Calculated properties

tetragonal Ba2MgAu (P4/mmm) by AM05 -> volume of the unit cell (4 atoms) 139.3 Å³, volume per atom 34.81 Å³
SrZrTeO6 (P312) by HSE06 hybrid DFT -> cell volume (Z = 1) 133.8 Å³